compound & space group & functional & result \\
\hline
LaTe$_2$Y & R3m, No. 160 & r2SCAN+rVV10 & EFG V$_{zz}$ (La) -2.03 ×10²¹ V/m²; η of the EFG at La 0.00; La quadrupolar coupling constant C$_Q$ (absolute value) 10.1 MHz; highest La NQR frequency 2.17 MHz; EFG V$_{zz}$ (Y) -1.61 ×10²¹ V/m²; η of the EFG at Y 0.00 \\
Cs$_2$F$_6$KLu & I4/m, No. 87 & r2SCAN & EFG V$_{zz}$ (Cs) -1.55 ×10²¹ V/m²; η of the EFG at Cs 0.00; Cs quadrupolar coupling constant C$_Q$ (absolute value) 0.128 MHz; highest Cs NQR frequency 0.028 MHz; EFG V$_{zz}$ (K) 0.067 ×10²¹ V/m²; η of the EFG at K 0.00 \\
NaTa$_2$Te$_4$ & C2/m, No. 12 & r2SCAN+rVV10 & EFG V$_{zz}$ (Na) -0.46 ×10²¹ V/m²; η of the EFG at Na 0.33; Na quadrupolar coupling constant C$_Q$ (absolute value) 1.16 MHz; highest Na NQR frequency 0.589 MHz; EFG V$_{zz}$ (Ta) 11.4 ×10²¹ V/m²; η of the EFG at Ta 0.63 \\
La2TaNbN5 & Cmc21 & r2SCAN & EFG V$_{zz}$ (Ta) 14.6 ×10²¹ V/m²; η of the EFG at Ta 0.90; Ta quadrupolar coupling constant C$_Q$ (absolute value) 1122 MHz; highest Ta NQR frequency 220 MHz; EFG V$_{zz}$ (Nb) 6.76 ×10²¹ V/m²; η of the EFG at Nb 0.35 \\